Calculated properties

Q: What does r²SCAN+rVV10 with HSE06 band edges give for interstitial S in rhombohedral Bi2Se2S (space group R3m, #160)?
A: The unpaired electron number in the q = +4 state is 0.00, the unpaired electron number in the q = +3 state is 1, the unpaired electron number in the q = +2 state is 0.00 and the unpaired electron number in the q = 0 state is 0.00.

Q: What does r²SCAN with HSE06 band edges give for a B vacancy in orthorhombic Tm3B5O12 (space group Pmna, #53) (site 8i at 0.2 0.47 0.15)?
A: The unpaired electron number in the q = +2 state is 1, the unpaired electron number in the q = +1 state is 0.00, the unpaired electron number in the q = -1 state is 2, the unpaired electron number in the q = -2 state is 1 and the unpaired electron number in the q = -3 state is 0.00.

Task: estimate the r²SCAN with HSE06 band edges result for a Eu dopant on a Zn site in tetragonal ordered Mg0.5Zn0.5S (space group P-4m2, #115).
Answer: unpaired electron number in the q = +1 state 6 and unpaired electron number in the q = 0 state 7

Task: estimate the r²SCAN+rVV10 with HSE06 band edges result for a Se vacancy in orthorhombic Ga2BaSe4 (space group Cccm, #66) (site 8l at 0.24 0.91 0).
Answer: unpaired electron number in the q = +2 state 0.00, unpaired electron number in the q = +1 state 1, unpaired electron number in the q = 0 state 0.00, unpaired electron number in the q = -1 state 1 and unpaired electron number in the q = -2 state 0.00

Task: estimate the r²SCAN with HSE06 band edges result for interstitial O in Mg3V2O8 (space group R-3m).
Answer: unpaired electron number in the q = +3 state 1, unpaired electron number in the q = +1 state 1, unpaired electron number in the q = 0 state 0.00, unpaired electron number in the q = -1 state 1 and unpaired electron number in the q = -2 state 0.00

Task: estimate the r²SCAN+rVV10 with HSE06 band edges result for an As dopant on a S site in monoclinic InSiS3 (space group C2/m, #12) (site 4i at 0.43 0 0.74).
Answer: unpaired electron number in the q = +3 state 0.00, unpaired electron number in the q = +1 state 0.00, unpaired electron number in the q = 0 state 1 and unpaired electron number in the q = -1 state 0.00

Task: estimate the r²SCAN with HSE06 band edges result for a Sn vacancy in orthorhombic SnCa2 (space group Pnma, #62) (remark: further charges may be stable).
Answer: unpaired electron number in the q = +1 state 1 and unpaired electron number in the q = 0 state 2

Q: What does r²SCAN+rVV10 with HSE06 band edges give for a Mg vacancy in orthorhombic BiMgSr2Sb (space group Cmc2_1, #36) (remark: further charges may be stable)?
A: The unpaired electron number in the q = -1 state is 1 and the unpaired electron number in the q = -2 state is 0.00.

Task: estimate the r²SCAN+rVV10 with HSE06 band edges result for a N dopant on a S site in triclinic Nb2S9 (space group P-1, #2) (site 2i at 0.01 0.58 0.79).
Answer: unpaired electron number in the q = 0 state 1 and unpaired electron number in the q = -1 state 0.00

Q: What does r²SCAN+rVV10 with HSE06 band edges give for an Ag vacancy in monoclinic AgK2As3Se6 (space group P2_1/c, #14) (remark: further charges may be stable)?
A: The unpaired electron number in the q = 0 state is 1 and the unpaired electron number in the q = -1 state is 0.00.

Task: estimate the r²SCAN with HSE06 band edges result for a Hf vacancy in hexagonal Hf2N2Se (space group P6_3/mmc, #194).
Answer: unpaired electron number in the q = -3 state 1 and unpaired electron number in the q = -4 state 0.00

Q: What does r²SCAN+rVV10 with HSE06 band edges give for antisite Au on the Ag sublattice in monoclinic AuAgCl4 (space group C2/c, #15)?
A: The unpaired electron number in the q = +1 state is 1 and the unpaired electron number in the q = 0 state is 0.00.

Task: estimate the r²SCAN with HSE06 band edges result for an Y dopant on a Ba site in rhombohedral TiBaF6 (space group R-3m, #166) (remark: further charges may be stable).
Answer: unpaired electron number in the q = +1 state 0.00 and unpaired electron number in the q = 0 state 1

Task: estimate the r²SCAN with HSE06 band edges result for a Cl dopant on an O site in sillenite Bi12SiO20 (site 8c at 0.2 0.2 0.2) (remark: further charges may be stable).
Answer: unpaired electron number in the q = +1 state 0.00 and unpaired electron number in the q = 0 state 1

Q: What does r²SCAN with HSE06 band edges give for Ni on Mg's site in La2MgGeO6 (space group R-3) (remark: further charges may be stable)?
A: The unpaired electron number in the q = +2 state is 0.00, the unpaired electron number in the q = 0 state is 2 and the unpaired electron number in the q = -2 state is 0.00.

Task: estimate the r²SCAN with HSE06 band edges result for O vacancy in Rb2MoO2F4 (space group Ama2) (remark: further charges may be stable).
Answer: unpaired electron number in the q = +2 state 0.00 and unpaired electron number in the q = +1 state 1